Benchmark for chalcopyrite ZnSnP2 (I-42d)

Bulk modulus. Calculations give 74 GPa with r²SCAN, 72.92 GPa with GGA-PBEsol, 74 GPa with PBE0, 74.2 GPa with SCAN, 71.9 GPa with PBE+D3, 71 GPa with PBEsol, Reuss's bound at 300 K, on the crystal relaxed again in that, 64.9 GPa with GGA-PBE, 74.92 GPa with revPBE+D3(BJ), 68.3 GPa with PET-OMAD, Reuss's bound at 300 K, on a structure that the potential relaxed and DFT didn't, 72.6 GPa with HSE06, 67.4 GPa with rev-vdW-DF2, 78.1 GPa with LDA, 76.4 GPa with r2SCAN+D3 and 75.6 GPa with r2SCANh. In the lab it is 69.4 GPa (chalcopyrite, 298 K).

Entropy at 300 K. Calculations give 121 J/(K mol ZnSnP2) with PET-OMAD-S (machine-learned potential) and 119.6 J/(K mol ZnSnP2) with GGA-PBEsol. Experiment gives 138.6 J/(mol K) (standard entropy).

Debye temperature. Calculations give 359 K with r2SCAN, from the elastic constants, 344.9 K with GGA-PBE, 330.1 K with PET-OMAD-S (machine-learned potential), 192.7 K with CHGNet 0.3.0 (machine-learned potential), 349.6 K with revPBE+D3(BJ), 350.6 K with GGA-PBEsol and 363 K with r²SCAN. In the lab it is 352 K (chalcopyrite).

Pressure slope of the gap. Calculations give 69.7 meV/GPa with r²SCAN. Measurements give 75 meV/GPa (chalcopyrite, 300 K, absorption).

Formation energy. Calculations give -0.185 eV/atom with PET-OMAD-S (machine-learned potential), -0.264 eV/atom with r2SCAN+rVV10, corrected for spin-orbit coupling, -0.19 eV/atom with GGA-PBEsol, -0.084 eV/atom with GAM, -0.219 eV/atom with optB88-vdW, -0.274 eV/atom with r2SCAN+D4, -0.281 eV/atom with PET-MAD-S 1.6 (machine-learned potential), -0.263 eV/atom with HSE06, -0.267 eV/atom with r2SCAN+D3, -0.275 eV/atom with r²SCAN, -0.192 eV/atom with vdW-DF3-opt2, -0.27 eV/atom with PBE0, -0.192 eV/atom with LDA and -0.17 eV/atom with vdW-DF-cx. Measurements give -86.6 kJ/mol, or -0.224 eV/atom (formation enthalpy).

Density. Calculations give 4.52 g/cm³ with r²SCAN, 4.395 g/cm³ with GGA-PBE, 4.54 g/cm³ with r2SCANh, 4.61 g/cm³ with HSEsol, 4.67 g/cm³ with HSE06+D3, 4.688 g/cm³ with LDA, 4.57 g/cm³ with r2SCAN+rVV10, 4.48 g/cm³ with HSE06 and 4.581 g/cm³ with GGA-PBEsol. In the lab it is 4.53 g/cm³ (chalcopyrite, from lattice constants).

Hole mobility at 300 K. Calculations give 248.1 cm²/(V s) with PBEsol on HSE06 bands + spin-orbit coupling. Experiment gives 55 cm²/(V s) (chalcopyrite).